Simulation summary

r2SCAN+rVV10 with HSE06 band edges predicts that a phosphorene/W0.25Mo0.75S2 van der Waals heterostructure (remark: this method failed a lab check: barrier for holes) has a valence band offset ΔE_v (positive if lower in phosphorene) of -0.740 eV.